Calculated properties

[r2SCAN+rVV10 with HSE06 band edges] trigonal SnSe₂(0001) covered by monoclinic ScAl₃N₄(010) [wurtzite (11-20)]: valence offset (film less substrate) = -0.52 eV, conduction offset (film less substrate) = 3.25 eV
[r2SCAN meta-GGA] La₁₂Fe₆Sb [Im3̄, no. 204]: electrons outside the atoms per formula unit = 0.36
[r2SCAN+rVV10] C₁₂H₁₅NO [P2₁, no. 4]: shear modulus = 5.3 GPa, Young's modulus = 13.9 GPa, Poisson ratio = 0.30, density = 1.29 g/cm³, hydrostatic bulk modulus = 11.5 GPa, universal anisotropy index = 0.68
[r2SCAN+rVV10] non-crystalline 43.2Al₂O₃-40HfO₂-16.8La₂O₃ (mol%) (remark: a learned potential made the glass): density = 5.77 g/cm³
[r2SCAN+U] CaCuMg₁₄O₁₆ [Pmmm, no. 47]: energy above hull = 44 meV/atom, density = 3.77 g/cm³
[r2SCAN meta-GGA] In₈N₅As₃ [P3m1, no. 156], Sn on the In site (site 2 of 8), 1 of 24 replaced: lattice constant a = 3.830 Å, lattice constant c = 24.84 Å, mean distance from the doped site to its 3 nearest neighbours = 2.186 Å, change in volume per atom = 0.059 %
[r2SCAN meta-GGA] La₃Co₂In₇ [Cmmm, no. 65]: field gradient Vzz (Co) = -3.72 ×10²¹ V/m², field gradient's asymmetry (Co) = 0.74, quadrupole coupling size (Co) = 37.8 MHz, highest NQR line (Co) = 7.63 MHz
[r2SCAN meta-GGA] L12-ordered Fe₃Pt: colour CIELAB (L*) = 80, colour CIELAB (a*) = 1, colour CIELAB (b*) = 3, colour CIELAB (C*) = 3